Simulation summary

| Crystal | Space group | Theory | Result |
|---|---|---|---|
| MgCd2ZnS4 | P3m1 | MACE-MPA-0+D3(BJ) (machine-learned potential) | unit-cell volume 184.5 Å³; number of atoms in the cell 8 |
| Na2NiO2 | I4/mmm | GGA-PBE | cell volume V 196.1 Å³; number of atoms in the cell 10; volume per atom 19.61 Å³ |
| orthorhombic Cd3Zn2Sc6Si | Amm2, No. 38 | GGA-PBEsol | volume of the conventional unit cell 465.7 Å³; number of formula units Z 2 |
| MgHg2CdS4 | I-42m | r²SCAN+rVV10 | unit-cell volume 393.8 Å³; number of atoms in the cell 16; volume per atom 24.61 Å³ |
| Ba2CuSe3 | P4/nmm | r²SCAN | cell volume V (Z = 2) 325.9 Å³; volume per atom 27.16 Å³ |
| tetragonal ZnMgO2 | I41/amd, No. 141 | SevenNet-0 (machine-learned potential) | unit cell volume 158.4 Å³; number of formula units Z 4 |
| orthorhombic GaRh2YBC | Fmm2, No. 42 | PET-MAD-S 1.6 (machine-learned potential) | unit cell volume 348.4 Å³; number of atoms in the cell 24 |
| orthorhombic ZnMg4Ag | Cmmm, No. 65 | HSE | unit cell volume (12 atoms) 237.4 Å³ |
| tetragonal Cu2Ga2Sr3O5Se2 | I4/mmm, No. 139 | GGA-PBEsol | volume of the unit cell (28 atoms) 411.9 Å³ |
| rhombohedral PdCoGe4 | R-3m, No. 166 | r²SCAN+rVV10 | cell volume V (hexagonal axes) 290.0 Å³; number of formula units Z 3 |
| Mg5Cu3 | Cmmm | MACE-MPA-0 (machine-learned potential) | unit cell volume (Z = 2) 274.8 Å³ |
| hexagonal SiO2 | P6322, No. 182 | CHGNet 0.3.0 (machine-learned potential) | conventional cell volume 194.1 Å³; number of formula units Z 4; volume per atom 16.18 Å³ |